[MS0] PbZn2S3 (No. 156): unit cell volume = 143.3 Å³, number of atoms in the cell = 6
[DFT (PBEsol)] Sn4Ge3 (No. 12): unit cell volume = 336.9 Å³, number of atoms in the cell = 14
[r2SCAN+rVV10] SnMgO2 (P4mm): unit cell volume = 69.38 Å³, number of atoms in the cell = 4
[PET-OMat-S (machine-learned potential)] layered LiCoO2 (R-3m): unit cell volume (hexagonal axes, 12 atoms) = 97.62 Å³, volume per atom = 8.135 Å³
[rev-vdW-DF2] A15 Cr3Ir: unit cell volume (8 atoms) = 99.52 Å³, volume per atom = 12.44 Å³
[HISS] BiInSb2Se6 (No. 44): unit cell volume (20 atoms) = 527.1 Å³, volume per atom = 26.36 Å³
[DFT (r2SCAN)] Cs3InSn5 (I4mm): unit cell volume = 887.0 Å³, number of atoms in the cell = 18, volume per atom = 49.28 Å³
[DFT (PBEsol)] CaPd2GeSi (No. 129): unit cell volume = 177.6 Å³, number of atoms in the cell = 10
[PET-OMat-S (machine-learned potential)] Sc2AsSb (No. 123): unit cell volume = 92.88 Å³, number of formula units Z = 1, volume per atom = 23.22 Å³
[MACE-MPA-0 (machine-learned potential)] potassium sodium niobate (No. 8) (remark: doubtful): unit cell volume (20 atoms) = 270.1 Å³
[PBE+U] Ag6MnV2F18 (No. 2): unit cell volume = 427.9 Å³, number of formula units Z = 1, volume per atom = 15.85 Å³
[MACE-MPA-0 (machine-learned potential)] HCdOCl (P63mc): unit cell volume = 128.6 Å³, number of atoms in the cell = 8
[DFT (r2SCAN)] Ge5C3 (No. 215): unit cell volume (8 atoms) = 115.2 Å³
[DFT (r2SCAN)] YGe3 (No. 63): unit cell volume = 330.6 Å³, number of atoms in the cell = 16
[DFT (PBEsol)] Cu2Al3 (No. 164): unit cell volume (Z = 1) = 72.60 Å³
[DFT (r2SCAN)] Tb2Fe3Al (P21): unit cell volume (24 atoms) = 423.4 Å³